Calculated properties

- Ge (001)/ZrW2 interface: DFT-r2SCAN interface energy 0.03 J/m²